First-principles data

Crystal  Space group  Case  Theory  Result
Ca2NF (calcium nitride fluoride)  Fd-3m, No. 227  N_{i} defect, in the growth that favours it most  r2SCAN with HSE06 band edges  defect formation energy ΔHD,q (q = 0, EF = EV) 2.43 eV
RhGeS  P21, No. 4  -  r2SCAN meta-GGA  highest electromechanical coupling k² in the thickness-shear mode 0.0 %; maximum e31,f of a clamped film 0.15 C/m²; largest piezoelectric energy harvesting (PEH) figure of merit 0.1 GPa
ordered SrIn0.5Ga0.5  P21/m, No. 11  -  r2SCAN meta-GGA  Sr 4d partial density of states at the Fermi level per eV per Sr atom 0.12; In 5s partial density of states at the Fermi level per eV per In atom 0.011; In 5p partial density of states at the Fermi level per eV per In atom 0.15; Ga 4s partial density of states at the Fermi level per eV per Ga atom 0.009; Ga 4p partial density of states at the Fermi level per eV per Ga atom 0.13
InNb2Ta3  C2/m, No. 12  -  r2SCAN meta-GGA  spectral width of the hyperbolic regime 0.00 eV; ⟨ε2^inter⟩ (800–2500 nm) 57